Computed values

barium gadolinium oxide Ba2GdO4 [I4/mmm]
functional: r²SCAN
small-sphere absorption in water over the 400–700 nm range: 10 μm²/μm³
small-sphere absorption in water over the 700–1350 nm range: 20 μm²/μm³

lanthanum manganese silicide LaMnSi [P4/nmm]
functional: r²SCAN
C11: 139 GPa
C12: 27.2 GPa
C13: 41.2 GPa
C33: 71.3 GPa
C44: 40.5 GPa
C66: 54.7 GPa